Computed values

C17H13NO2 (P2_1, #4) was studied in HSE06, where its calculated energy band gap equals 2.76 eV.
Within vdW-DF2, intermetallic Hf4Pd (Fmmm, #69) (on the lattice of Ta4Pd) is found to have a calculated energy band gap of 0.00 eV.
Within HSE06, vanadium(IV) fluoride (C2/c, #15) is found to have a calculated energy band gap of 3.13 eV.
the mercury chromium bromide HgCrBr3 (R-3, #148) was studied in HSE06, where its calculated energy band gap equals 0.80 eV.
Within HSE06, intermetallic Na2BaAu4 (I4/mmm, #139) is found to have a calculated energy band gap of 0.00 eV.
intermetallic LaScGa2 (P4/mmm, #123) was studied in mBEEF, where its calculated energy band gap equals 0.00 eV.
Within PBEsol+DMFT, the scandium iron selenide Sc6FeSe2 (P-62m, #189) is found to have a calculated energy band gap of 0.00 eV.
intermetallic Pt2AuZn (P4/mmm, #123) was studied in r²SCAN, where its calculated energy band gap equals 0.00 eV.
C32H24N2O2 (P-1, #2) was studied in r²SCAN+rVV10, where its calculated energy band gap equals 2.56 eV.
Experiment gives CaI2 (P-3m1) a band gap of 6.0 eV. Within LDA, calcium diiodide (Pnma, #62) is found to have a calculated energy band gap of 3.16 eV.
Within HSE06, Ba2CuInO3S (P4/nmm) (+4.5% shear strain between [110] and [001]) (remark: doubtful: the cells may differ in a second way, such as a distortion that only some of them made, so their differences needn't come from the stated change) is found to have a calculated energy band gap of 1.70 eV.
Within PBEsol, intermetallic Zr2Sn (P6_3/mmc, #194) is found to have a calculated energy band gap of 0.00 eV.
the platinum palladium germanide PtPdGe4 (P4/mmm, #123) was studied in r²SCAN, where its calculated energy band gap equals 0.00 eV.
Within HSE12, intermetallic V5Pt (P-1, #2) is found to have a calculated energy band gap of 0.00 eV.
Within HSE06, the tantalum iridium oxide Ta2IrO6 (P-3m1, #164) is found to have a calculated energy band gap of 0.00 eV.
Within r²SCAN, Na2CuAsS4 (I-42m, #121) (on the lattice of Na2CuSbS4) is found to have a calculated energy band gap of 0.88 eV.
Within HSE06, a chemically disordered alloy of CuGa0.125B0.875S2 (I-42d, #122) is found to have a calculated energy band gap of 2.81 eV.
Within mBEEF, CsSrP (P4/nmm) (on the lattice of CsCaP) is found to have a calculated energy band gap of 2.08 eV.
A chemically disordered alloy of GdTi0.25Mn0.75O3 (Pnma, #62) was studied in HSE06, where its calculated energy band gap equals 1.75 eV.
Within HSE06, the potassium lithium lanthanum bromide KLiLa2Br8 (P2/m, #10) is found to have a calculated energy band gap of 4.65 eV.
Within HSE06, Cs2ScHfO3N (P2_1/m, #11) is found to have a calculated energy band gap of 3.95 eV.
Within HSE06, the strontium palladium selenide Sr2PdSe (R-3m, #166) (on the lattice of Ba2PdSe) is found to have a calculated energy band gap of 0.97 eV.
Within HSE06, the niobium carbide Nb4C3 (C2/m, #12) is found to have a calculated energy band gap of 0.00 eV.
Within r²SCAN, Na5TbMo4O16 (I41/a) (remark: 4f levels left out) is found to have a calculated energy band gap of 4.30 eV.
IrS2Br (R-3m, #166) was studied in HSE06, where its calculated energy band gap equals 1.58 eV.
Na2H2Te (C2/c, #15) was studied in r²SCAN, where its calculated energy band gap equals 3.45 eV.
KMnAmWO6 (P21) was studied in r²SCAN+U, where its calculated energy band gap equals 0.63 eV.
Within MVS, orthorhombic lanthanum orthotantalate is found to have a calculated energy band gap of 4.13 eV.
TeSe3O8 (Pm) (+1% uniaxial strain along [010]) was studied in LDA, where its calculated energy band gap equals 3.34 eV.
Within HSE06, TiRhGe (P63/mmc) is found to have a calculated energy band gap of 0.00 eV.
Within r²SCAN, intermetallic Yb3Pd (Pnma, #62) is found to have a calculated energy band gap of 0.00 eV.
Within HSE06, phosphoryl nitride (Cc, #9) is found to have a calculated energy band gap of 6.71 eV.